DFT results

Calculations on Ga1 Mg1 N1 (110) [P4/nmm, #129] (terminated by Ga1 Mg1 N1 over Ga1 Mg1 N1) with DFT (r2SCAN) yield a Mg surface-atom displacement along the outward normal, referenced to the slab center of -0.12 Å, a Ga surface-atom displacement along the outward normal, referenced to the slab center of 0.28 Å and a N surface-atom displacement along the outward normal, referenced to the slab center of -0.04 Å. Calculations on the (001) surface of V3O7 [C2/c] (ending in O over O and V2O2) with r2SCAN+U yield an O surface-atom displacement along the outward normal, referenced to the slab center of -0.12 Å. Calculations on Al3 C3 Sc1 (0001) [P6_3/mmc, #194] (terminated by half a plane of Sc over C) with DFT (r2SCAN) yield a Sc surface-atom displacement along the outward normal, referenced to the slab center of -0.34 Å. Calculations on K1 S2 Yb1 (10-11) [R-3m, #166] (terminated by half a plane of K over S) with DFT (r2SCAN) yield a K surface-atom displacement along the outward normal, referenced to the slab center of 0.11 Å. With DFT (r2SCAN), we obtain for Ge3 La4 (110) [I-43d, #220] (terminated by half a plane of La over LaGe) a La surface-atom displacement along the outward normal, referenced to the slab center of -0.24 Å. With DFT (r2SCAN), we obtain for the (101) surface of LaMn2Si2B [P4/mmm] (ending in half a plane of MnB over Si) a Mn surface-atom displacement along the outward normal, referenced to the slab center of -0.08 Å and a B surface-atom displacement along the outward normal, referenced to the slab center of 0.01 Å. Calculations on the (010) surface of Sr5Ga6O14 [P21/c] (ending in half a plane of Sr2Ga2O4 over O) with DFT (r2SCAN) yield a Ga surface-atom displacement along the outward normal, referenced to the slab center of -0.67 Å and a Sr surface-atom displacement along the outward normal, referenced to the slab center of -0.41 Å. With DFT (r2SCAN), we obtain for O2 Rb1 Sc1 (10-14) [R-3m, #166] (terminated by O over RbSc) an O surface-atom displacement along the outward normal, referenced to the slab center of -0.11 Å. Calculations on Ag1 Cu1 O4 Y2 (0001) [P-6m2, #187] (terminated by half a plane of Ag over O) with DFT (r2SCAN) yield an Ag surface-atom displacement along the outward normal, referenced to the slab center of -0.75 Å. With DFT (r2SCAN), we obtain for Br1 Mo1 O4 Pr1 (010) [P-1, #2] (terminated by O over Br) an O surface-atom displacement along the outward normal, referenced to the slab center of -0.06 Å. Calculations on rock salt cesium fluoride (100) [Fm-3m, #225] (terminated by CsF over CsF) with DFT (r2SCAN) yield a F surface-atom displacement along the outward normal, referenced to the slab center of -0.08 Å and a Cs surface-atom displacement along the outward normal, referenced to the slab center of 0.00 Å. With r2SCAN+rVV10, we obtain for Zn(NO3)2·2H2O (010) [P2_1/c, #14] (terminated by O over O, N, H, half a plane of O, H and Zn) an O surface-atom displacement along the outward normal, referenced to the slab center of -0.06 Å.